DFT results

formula, space group, functional, result
Mg17CoAl11, Cm, PBE, unit cell volume (58 atoms) 1134 Å³
KHgVO4, Cmcm, r²SCAN, conventional cell volume 465.6 Å³; number of atoms in the cell 28; volume per atom 16.63 Å³
ordered In0.125Al0.875, P4/mmm, optB86b-vdW, volume of the conventional unit cell 142.0 Å³; number of atoms in the cell 8; volume per atom 17.75 Å³
hcp Fe, P63/mmc, EAM (force field), volume of the conventional unit cell (2 atoms) 24.66 Å³
stannite Cu2CdGeTe4, -, HSEsol, unit cell volume (Z = 2) 445.1 Å³
Sr4BiTe2Br, I4/mmm, PBEsol, unit cell volume 574.4 Å³; number of atoms in the cell 16
In2SeS, P3m1, BEEF-vdW, cell volume 248.4 Å³; number of formula units Z 2
Na2Mn5Cl12, Pm, r2SCAN+U+rVV10, volume of the conventional unit cell 468.9 Å³; number of formula units Z 1
SrMg5SeS5, P1, HSE06, unit cell volume 235.3 Å³; number of atoms in the cell 12
Li2Ba7Pb2P12O40, P-1, MACE-MPA-0 (machine-learned potential), unit cell volume 958.3 Å³; number of atoms in the cell 63; volume per atom 15.21 Å³
FeOCl-type hafnium nitride chloride, -, PET-OMat-S+D3(BJ) (machine-learned potential), cell volume 114.5 Å³; number of atoms in the cell 6
yttrium scandate, P6_3/mmc, PBEsol, unit cell volume (Z = 2) 133.2 Å³; volume per atom 13.32 Å³
rock-salt HfB, Fm-3m, r²SCAN, unit cell volume 112.3 Å³; number of atoms in the cell 8; volume per atom 14.03 Å³
InGa3Al4P6As2, Cm, GFN1-xTB (tight binding), unit-cell volume 715.4 Å³; number of formula units Z 2
TiVAs, P4/nmm, SOGGA, volume of the conventional unit cell (Z = 2) 91.05 Å³
ScZr2N3, C2/m, HSE06, unit-cell volume 140.1 Å³; number of formula units Z 2; volume per atom 11.67 Å³
RuAg3, P-6m2, SevenNet-0 (machine-learned potential), volume of the unit cell 67.64 Å³; number of formula units Z 1
Cu2SiSe3, Cc, r2SCANh, unit-cell volume 495.8 Å³; number of formula units Z 4
CdZnSSe, P-6m2, r²SCAN, cell volume V (8 atoms) 158.0 Å³; volume per atom 19.75 Å³
Sr2GaTaO6, I4/m, MACE-MPA-0+D3(BJ) (machine-learned potential), unit cell volume (20 atoms) 248.7 Å³
Sr4O2TeSe, Amm2, r²SCAN, volume of the unit cell 433.9 Å³; number of formula units Z 2; volume per atom 27.12 Å³
PbTi2ZrO6, P4/mmm, MACE-MPA-0 (machine-learned potential), unit cell volume (Z = 1) 119.6 Å³; volume per atom 11.96 Å³
TaIrO4, C2/m, PET-OMat-S+D3(BJ) (machine-learned potential), cell volume V 321.5 Å³; number of formula units Z 4
ullmannite-type BiIrSe, -, r²SCAN, unit cell volume 255.5 Å³; number of atoms in the cell 12
ordered AgBr0.5Cl1.5, Pm, rVV10, cell volume V 151.6 Å³; number of atoms in the cell 6
KAlSi, P63/mmc, PET-OMat-S+D3(BJ) (machine-learned potential), cell volume 164.7 Å³; number of formula units Z 2
gallium arsenide, -, LDA, cell volume (Z = 4) 175.8 Å³
CSi3, R3m, LDA, "volume of the conventional unit cell (hexagonal axes, 12 atoms) 166.5 Å³"
rocksalt tin selenide, Fm-3m, r²SCAN, volume of the conventional unit cell 217.6 Å³; number of atoms in the cell 8
CaZnOSe, P6_3mc, TM, unit cell volume 148.6 Å³; number of atoms in the cell 8
Y2C3, I-43d, r²SCAN, unit cell volume (Z = 8) 560.1 Å³
Mg2CdHgSeTe3, Pm, r²SCAN, cell volume V 262.0 Å³; number of atoms in the cell 8